PET-OMAD-S (machine-learned potential) predicts that ordered In0.8Al0.2P0.2Sb0.8 [I-4m2] (remark: without LO-TO splitting) has a highest optical phonon frequency at Γ of 310 cm^-1.
r2SCAN with HSE06 band edges predicts that a native N interstitial (N_i) in Mg3N4W [Pmn2_1] (in the growth environment that most promotes this defect) (remark: further charges may be stable) has a formation energy in the -3 charge state with the Fermi level at the valence band maximum of 14.87 eV.
r2SCAN predicts that GaRh2Sc [P4/mmm] has a colour parameter L* of 76, a CIELAB a* of 3, a CIELAB b* of -3 and a colour coordinate C* (CIELAB) of 4.
r2SCAN gives AlN2Zr4 [Cmcm] a reflectivity at 450 nm of 47 %, a reflectivity at 550 nm of 48 %, a reflectivity at 633 nm of 50 % and a reflectivity at 650 nm of 50 %.